Computed values

Calculations on triclinic C₁₃H₉F₂NO in P1̄ with r2SCAN+rVV10 yield a shear modulus G of 8.5 GPa, a Young's modulus of elasticity of 21.7 GPa, a lateral contraction ratio ν of 0.28, a density ρ of 1.63 g/cm^3, a hydrostatic bulk modulus of 14.8 GPa and a universal anisotropy of 2.4.

Calculations on CoNi in Pmma with r2SCAN yield a shear modulus G of 95 GPa. When CoNi (fcc, Fm-3m) is measured, the shear modulus is 69.6 GPa.

With r2SCAN+rVV10, we obtain for monoclinic C₅H₆N₃NaO₇ in P2₁/m a shear modulus G of 8.8 GPa, a Young's modulus of elasticity of 23.5 GPa, a lateral contraction ratio ν of 0.33, a density ρ of 1.92 g/cm^3, a hydrostatic bulk modulus of 16.1 GPa and a universal anisotropy of 5.5.

With r2SCAN+U, we obtain for BaV10O15 in Cmce a shear modulus G of 91 GPa and a Young's modulus of elasticity of 233 GPa.

With r2SCAN+rVV10, we obtain for tetragonal Mg₂Cd₃TeS₄ in I4̄m2 a shear modulus G of 16 GPa and a Young's modulus of elasticity of 44 GPa.

With r2SCAN, we obtain for Ba2ZnIn3Sn4 in P-4m2 a shear modulus G of 14.4 GPa, a Young's modulus of elasticity of 38.8 GPa, a lateral contraction ratio ν of 0.35, a density ρ of 6.35 g/cm^3, a hydrostatic bulk modulus of 42.6 GPa and a universal anisotropy of 1.7.

With r2SCAN+rVV10, we obtain for hexagonal H in P6₃/mmc a shear modulus G of 0.8 GPa, a Young's modulus of elasticity of 1.6 GPa, a lateral contraction ratio ν of 0.05, a density ρ of 0.13 g/cm^3, a hydrostatic bulk modulus of 0.6 GPa and a universal anisotropy of 0.52. In experiments on H (solid, P63/mmc), the bulk modulus is 0.2 GPa. In experiments on H2 (solid, P63/mmc), the density is 89 kg/m³ (solid just below freezing point).

With r2SCAN, we obtain for cubic KB₆ in Pm3̄m a shear modulus G of 113 GPa, a Young's modulus of elasticity of 267 GPa, a lateral contraction ratio ν of 0.18, a density ρ of 2.31 g/cm^3, a hydrostatic bulk modulus of 139 GPa and a universal anisotropy of 0.55. In the lab, it shows a density of 2.28 g/cm³ (cubic).

With r2SCAN+U, we obtain for rhombohedral ZnMn₃O₇ in R3̄ a shear modulus G of 51.4 GPa, a Young's modulus of elasticity of 134 GPa, a lateral contraction ratio ν of 0.31, a density ρ of 4.83 g/cm^3, a hydrostatic bulk modulus of 98.5 GPa and a universal anisotropy of 6.3.

With r2SCAN+rVV10, we obtain for orthorhombic NaSiB₆ in Cmce a shear modulus G of 137 GPa and a Young's modulus of elasticity of 319 GPa.

With r2SCAN, we obtain for tetragonal Ti₄NiAg in P4/mmm a shear modulus G of 55.7 GPa, a Young's modulus of elasticity of 146 GPa, a lateral contraction ratio ν of 0.31, a density ρ of 6.27 g/cm^3, a hydrostatic bulk modulus of 131 GPa and a universal anisotropy of 1.0.

Calculations on tetragonal Ba₂Ag₄Zn₃Sn in P4̄m2 with r2SCAN yield a shear modulus G of 14.5 GPa, a Young's modulus of elasticity of 39.9 GPa, a lateral contraction ratio ν of 0.37, a density ρ of 7.03 g/cm^3, a hydrostatic bulk modulus of 52.5 GPa and a universal anisotropy of 1.7.

With r2SCAN, we obtain for hexagonal Sr₂NiZn₂P₃ in P6₃/mmc a shear modulus G of 46.8 GPa, a Young's modulus of elasticity of 116 GPa, a lateral contraction ratio ν of 0.24, a density ρ of 4.71 g/cm^3, a hydrostatic bulk modulus of 74.9 GPa and a universal anisotropy of 0.11.

With r2SCAN, we obtain for Ba3Pd4Al2 in C2/m a shear modulus G of 16.0 GPa, a Young's modulus of elasticity of 42.8 GPa, a lateral contraction ratio ν of 0.34, a density ρ of 6.36 g/cm^3, a hydrostatic bulk modulus of 42.6 GPa and a universal anisotropy of 0.55.

With r2SCAN, we obtain for monoclinic YNb₂Mn₉ in C2/m a shear modulus G of 76.4 GPa, a Young's modulus of elasticity of 175 GPa, a lateral contraction ratio ν of 0.15, a density ρ of 6.76 g/cm^3, a hydrostatic bulk modulus of 82.1 GPa and a universal anisotropy of 0.11.

Calculations on monoclinic Rb₂Th(AsO₄)₂ in P2₁/c with r2SCAN+rVV10 yield a shear modulus G of 33 GPa and a Young's modulus of elasticity of 83 GPa.

With r2SCAN+U, we obtain for wolframite-type MnReO₄ a shear modulus G of 59.7 GPa, a Young's modulus of elasticity of 155 GPa, a lateral contraction ratio ν of 0.30, a density ρ of 7.39 g/cm^3, a hydrostatic bulk modulus of 128 GPa and a universal anisotropy of 0.20.

Calculations on tetragonal In₃SbSe₂ in I4/mmm with r2SCAN+rVV10 yield a shear modulus G of 28.9 GPa, a Young's modulus of elasticity of 74.8 GPa, a lateral contraction ratio ν of 0.29, a density ρ of 6.73 g/cm^3, a hydrostatic bulk modulus of 59.8 GPa and a universal anisotropy of 0.67.

With r2SCAN, we obtain for monoclinic Hf₂ZnP in P2₁/m a shear modulus G of 83.9 GPa, a Young's modulus of elasticity of 212 GPa, a lateral contraction ratio ν of 0.26, a density ρ of 11.2 g/cm^3, a hydrostatic bulk modulus of 146 GPa and a universal anisotropy of 0.95.

Calculations on Zr6O in P-31m with r2SCAN yield a shear modulus G of 54.2 GPa, a Young's modulus of elasticity of 141 GPa, a lateral contraction ratio ν of 0.30, a density ρ of 6.53 g/cm^3, a hydrostatic bulk modulus of 116 GPa and a universal anisotropy of 0.32.

With r2SCAN+rVV10, we obtain for tetragonal Cd₅OS₄ in P4̄m2 a shear modulus G of 17 GPa and a Young's modulus of elasticity of 47 GPa.

With r2SCAN+rVV10, we obtain for trigonal K₂NaCl₃ in P3̄m1 a shear modulus G of 12 GPa and a Young's modulus of elasticity of 31 GPa.

Calculations on hexagonal V₂Cu₃Sb₄ in P6₃/mmc with r2SCAN yield a shear modulus G of 53.8 GPa, a Young's modulus of elasticity of 136 GPa, a lateral contraction ratio ν of 0.27, a density ρ of 7.73 g/cm^3, a hydrostatic bulk modulus of 97.5 GPa and a universal anisotropy of 0.13.

Calculations on rhombohedral Ca₃Pt₇B₂ in R3̄m with r2SCAN yield a shear modulus G of 68.8 GPa, a Young's modulus of elasticity of 180 GPa, a lateral contraction ratio ν of 0.31, a density ρ of 12.7 g/cm^3, a hydrostatic bulk modulus of 155 GPa and a universal anisotropy of 0.51.

With r2SCAN, we obtain for tetragonal ScNb₂O₆ in P4₂/mnm a shear modulus G of 91 GPa and a Young's modulus of elasticity of 238 GPa.

Calculations on hexagonal PtB in P6₃/mmc with r2SCAN yield a shear modulus G of 50 GPa and a Young's modulus of elasticity of 140 GPa.

With r2SCAN, we obtain for trigonal Mg₂Rh₃Ge in P3̄m1 a shear modulus G of 87.6 GPa, a Young's modulus of elasticity of 223 GPa, a lateral contraction ratio ν of 0.27, a density ρ of 8.47 g/cm^3, a hydrostatic bulk modulus of 165 GPa and a universal anisotropy of 0.01.

Calculations on Cu2InSeS2 in Cc with r2SCAN yield a shear modulus G of 23.2 GPa, a Young's modulus of elasticity of 63.0 GPa, a lateral contraction ratio ν of 0.36, a density ρ of 5.11 g/cm^3, a hydrostatic bulk modulus of 74.0 GPa and a universal anisotropy of 1.1.

With r2SCAN, we obtain for orthorhombic CsKMgCl₄ in Pnma a shear modulus G of 3 GPa and a Young's modulus of elasticity of 8 GPa.

Calculations on tetragonal SrLa₂Se₄ in I4̄2d with r2SCAN+rVV10 yield a shear modulus G of 34.2 GPa, a Young's modulus of elasticity of 86.6 GPa, a lateral contraction ratio ν of 0.27, a density ρ of 5.97 g/cm^3, a hydrostatic bulk modulus of 61.6 GPa and a universal anisotropy of 0.24.

Calculations on tetragonal Ba₂ZrMoO₆ in I4/mmm with r2SCAN+U yield a shear modulus G of 88.6 GPa, a Young's modulus of elasticity of 226 GPa, a lateral contraction ratio ν of 0.28, a density ρ of 6.50 g/cm^3, a hydrostatic bulk modulus of 168 GPa and a universal anisotropy of 0.49.

With r2SCAN+rVV10, we obtain for orthorhombic OsSbTe in Pbca a shear modulus G of 92 GPa and a Young's modulus of elasticity of 223 GPa.